DFT results

RbCrP2Se5S2 (C2, monoclinic)
functional: r2SCAN+rVV10
distance to the convex hull: 1 meV per atom
cohesive energy Ec: 3.43 eV/atom
ρ_calc: 3.76 g/cm³

Ca3CuAg3 (C2/m)
functional: r²SCAN
DOS at the Fermi level: 0.48 per eV per atom

Ta4ZrNbW2Co4 (Amm2, orthorhombic), (001)-plane biaxial strain: +1.5%, cell clamped out of plane
functional: r²SCAN
min. optical phonon freq. at Γ (imag. as negative): 72.03 cm⁻¹

C36H16N4O2 (P-1, triclinic)
functional: r2SCAN + SOC
r2SCAN band gap with spin-orbit coupling: 0.82 eV

Ce(OH)2F (P21/m, monoclinic)
functional: r2SCAN+U shifted to the HSE06 gap
refractive index at 589 nm nearly normal to the bc plane: 1.68
refractive index (589 nm, 5° from c): 1.68
refractive index along the b axis at 589 nm: 1.70

Cu2Au3Ga2 (C2/m, monoclinic)
functional: r²SCAN
Vzz at the Cu nucleus: -2.03 ×10²¹ V/m²
electric field gradient asymmetry η at the copper nucleus: 0.12
abs(CQ) for Cu: 10.8 MHz
Cu NQR frequency ν_NQR (highest line): 5.42 MHz
Vzz at the Ga nucleus: -7.44 ×10²¹ V/m²
electric field gradient asymmetry η at the gallium nucleus: 0.05

NaCo4Al2As2 (P4/mmm, tetragonal)
functional: r²SCAN
bulk modulus K: 78 GPa

ScPd2Ag (P4/mmm, tetragonal), (Ag_Pd + Pd_Ag) defect complex, charge: 0
functional: r²SCAN
defect formation energy E_form of a closely spaced antisite pair: 0.18 eV

As4O5 (P21/m, monoclinic)
functional: MS0
direction-averaged hole mass mh (harmonic mean): 1.902 mₑ

ZrGa2 (Imma, orthorhombic)
functional: r²SCAN
average interband ε₂ between 800 and 2500 nm: 39

In2Ga2AsSbP2 (Pm, monoclinic)
functional: PBEsol
longitudinal sound speed in the polycrystalline material: 4.517 km/s
transverse elastic wave velocity in the polycrystal: 2.505 km/s
Debye characteristic temperature from elastic data: 282.8 K

PtCu3Al6 (P3m1, trigonal), (0001) in-plane biaxial strain of +2.4%
functional: BEEF-vdW
atomic volume: 16.1 Å^3/atom

Ti3Ta3Mn6Ge5Si (P-62m, hexagonal), double counting: fixed, bands: r2scan, kelvin: 600
functional: r2SCAN+DMFT at 600 K with a fixed double counting
relative DMFT spectral weight of the magnetic ions at the poorer gap edge (taken as 0 for no gap or a gap set by a wide band): 0.00 %

Er3CuSnS7 (P63, hexagonal)
functional: r²SCAN
electron effective mass: 0.68 mₑ

Sc6Ge2SiS3 (C2/m, monoclinic)
functional: r²SCAN
imaginary part of the interband dielectric function at 0.5 eV: 20
imaginary part of the interband dielectric function at 0.75 eV: 15
imaginary part of the interband dielectric function at 1 eV: 16
imaginary part of the interband dielectric function at 1.25 eV: 16
imaginary part of the interband dielectric function at 1.5 eV: 17
imaginary part of the interband dielectric function at 2 eV: 14

Pr2Rh2Cu (C2/c, monoclinic)
functional: r²SCAN
remark: 4f levels left out
calculated electronic band gap: 0.00 eV